Calculated properties

Within r2SCAN, Sr₈Sn₂Se₃S (C2/m) is found to have a magnetic moment per formula unit of 0.00 μB.

Sn2GeTe2Se (P3m1) was studied in r2SCAN+rVV10, where its magnetic moment per formula unit equals 0.00 μB.

Within r2SCAN, CsZr₈Se₉ (P-6m2) is found to have a magnetic moment per formula unit of 0.00 μB.

Mn₂FePt (P4/mmm) was studied in LAK, where its magnetic moment per formula unit equals 10.36 μB.

Within HSE03, ZrCr₂MnO₈ (Cm) (remark: another spin order may be lower) is found to have a magnetic moment per formula unit of 7.00 μB.

Within r2SCAN+rVV10, Ba5Bi2O2 (P4/mmm) is found to have a magnetic moment per formula unit of 0.00 μB.

Na₃GeS₃ (R-3) was studied in r2SCAN+rVV10, where its magnetic moment per formula unit equals 0.00 μB.

Within PBE+U, PbNi₃Ti₄O₁₂ (Im-3) (remark: another spin order may be lower) is found to have a magnetic moment per formula unit of 6.0 μB.